Computed values

Compound; Space group; Functional; Result
Ruddlesden-Popper Al2La2SrO7; -; DFT (r2SCAN); "one-dimensional rms displacement of Sr atoms at 0 K 0.038 angstrom; one-dimensional rms displacement of La atoms at 0 K 0.031 angstrom; one-dimensional rms displacement of Al atoms at 0 K 0.043 angstrom; one-dimensional rms displacement of O atoms at 0 K 0.056 angstrom"
GeSi; P-6m2; DFT (r2SCAN); "one-dimensional rms displacement of Ge atoms at 0 K 0.040 angstrom; one-dimensional rms displacement of Si atoms at 0 K 0.048 angstrom"
Pd2Co; Immm; DFT (r2SCAN); "one-dimensional rms displacement of Co atoms at 0 K 0.043 angstrom; one-dimensional rms displacement of Pd atoms at 0 K 0.035 angstrom"
CsK2HoP2O8; P-3m1; DFT (r2SCAN); "one-dimensional rms displacement of Cs atoms at 0 K 0.046 angstrom; one-dimensional rms displacement of K atoms at 0 K 0.062 angstrom; one-dimensional rms displacement of Ho atoms at 0 K 0.031 angstrom; one-dimensional rms displacement of P atoms at 0 K 0.041 angstrom; one-dimensional rms displacement of O atoms at 0 K 0.068 angstrom"
BiMgO5As; P-1; DFT (r2SCAN); "one-dimensional rms displacement of Bi atoms at 0 K 0.031 angstrom; one-dimensional rms displacement of Mg atoms at 0 K 0.051 angstrom; one-dimensional rms displacement of As atoms at 0 K 0.035 angstrom; one-dimensional rms displacement of O atoms at 0 K 0.058 angstrom"
BaSiN2; Cmce; DFT (r2SCAN); "one-dimensional rms displacement of Ba atoms at 0 K 0.037 angstrom; one-dimensional rms displacement of Si atoms at 0 K 0.041 angstrom; one-dimensional rms displacement of N atoms at 0 K 0.057 angstrom"
Dy3InN; Pm-3m; DFT (r2SCAN); "one-dimensional rms displacement of Dy atoms at 0 K 0.033 angstrom; one-dimensional rms displacement of In atoms at 0 K 0.038 angstrom; one-dimensional rms displacement of N atoms at 0 K 0.056 angstrom"
In5AgTe8; P-42m; r2SCAN+rVV10; "one-dimensional rms displacement of Ag atoms at 0 K 0.054 angstrom; one-dimensional rms displacement of In atoms at 0 K 0.044 angstrom; one-dimensional rms displacement of Te atoms at 0 K 0.043 angstrom"